Calculated properties

* HgMgP4Si2 (space group I-4), V_Mg defect, in the growth that favours it most: r2SCAN with HSE06 band edges (remark: further charges may be stable) charge-state +4 formation energy (EF at the VB maximum) 1.10 eV, charge-state +3 formation energy (EF at the VB maximum) 1.37 eV, charge-state +2 formation energy (EF at the VB maximum) 1.83 eV, charge-state 0 formation energy (EF at the VB maximum) 2.95 eV, charge-state -1 formation energy (EF at the VB maximum) 3.16 eV, charge-state -2 formation energy (EF at the VB maximum) 3.96 eV
* C2H10N2O6P2Zn2 (space group P21/c), V_H defect, site 4e at 0.14 0.58 0.93, in equilibrium with the phases into which the crystal would decompose: r2SCAN+rVV10 with HSE06 band edges (remark: further charges may be stable) charge-state +1 formation energy (EF at the VB maximum) -1.08 eV, charge-state 0 formation energy (EF at the VB maximum) 1.71 eV, charge-state -1 formation energy (EF at the VB maximum) 6.83 eV
* Ba2Si3O8 (space group P21/c), As on Si's site, site 4e at 0.15 0.18 0.39, in the growth that favours it most: r2SCAN with HSE06 band edges charge-state +1 formation energy (EF at the VB maximum) -1.97 eV, charge-state 0 formation energy (EF at the VB maximum) 2.11 eV, charge-state -1 formation energy (EF at the VB maximum) 5.21 eV
* Ge2N6Sr5 (space group C2/c), Ge_N defect, site 8f at 0.22 0.07 0.44, in equilibrium with the phases into which the crystal would decompose: r2SCAN with HSE06 band edges (remark: further charges may be stable) charge-state 0 formation energy (EF at the VB maximum) 2.55 eV, charge-state -1 formation energy (EF at the VB maximum) 4.20 eV
* B2MgO5Sr (space group P21/c), Be_B defect, site 4e at 0.18 0.09 0.43, in the growth that favours it most: r2SCAN with HSE06 band edges charge-state +1 formation energy (EF at the VB maximum) 1.80 eV, charge-state 0 formation energy (EF at the VB maximum) 2.74 eV, charge-state -1 formation energy (EF at the VB maximum) 4.37 eV
* N2O6Sr (space group Pa-3), Ba_Sr defect, in equilibrium with the phases into which the crystal would decompose: r2SCAN with HSE06 band edges charge-state 0 formation energy (EF at the VB maximum) 0.23 eV, charge-state -1 formation energy (EF at the VB maximum) 6.17 eV, charge-state -2 formation energy (EF at the VB maximum) 12.52 eV
* S2TeZn3 (space group Cc), Li_Zn defect, site 4a at 0.04 0.24 0.5, in the growth that favours it most: r2SCAN with HSE06 band edges (remark: further charges may be stable) charge-state 0 formation energy (EF at the VB maximum) 0.73 eV, charge-state -1 formation energy (EF at the VB maximum) 1.19 eV
* Ag2BeGeSe4 (space group I-4), Ge vacancy, in the growth that favours it most: r2SCAN with HSE06 band edges (remark: further charges may be stable) charge-state +2 formation energy (EF at the VB maximum) 1.19 eV, charge-state +1 formation energy (EF at the VB maximum) 1.60 eV, charge-state 0 formation energy (EF at the VB maximum) 2.14 eV, charge-state -1 formation energy (EF at the VB maximum) 3.32 eV, charge-state -2 formation energy (EF at the VB maximum) 4.51 eV, charge-state -3 formation energy (EF at the VB maximum) 5.95 eV
* PtSiSb (space group Pbca), Se on Sb's site, in the growth that favours it most: r2SCAN with HSE06 band edges charge-state +1 formation energy (EF at the VB maximum) 0.56 eV, charge-state 0 formation energy (EF at the VB maximum) 0.94 eV
* Na3AsS3 (space group P213), Na on As's site, in the growth that favours it most: r2SCAN with HSE06 band edges charge-state +2 formation energy (EF at the VB maximum) -0.86 eV, charge-state +1 formation energy (EF at the VB maximum) 0.35 eV, charge-state 0 formation energy (EF at the VB maximum) 1.22 eV, charge-state -1 formation energy (EF at the VB maximum) 2.56 eV, charge-state -2 formation energy (EF at the VB maximum) 4.60 eV
* SrAs2O6 (space group P-31m), Li on Sr's site, in the growth that favours it most: r2SCAN with HSE06 band edges charge-state 0 formation energy (EF at the VB maximum) 2.08 eV, charge-state -1 formation energy (EF at the VB maximum) 3.62 eV
* N2O3Zr3 (space group Cm), O_i defect, in the growth that favours it most: r2SCAN with HSE06 band edges (remark: further charges may be stable) charge-state -2 formation energy (EF at the VB maximum) 6.80 eV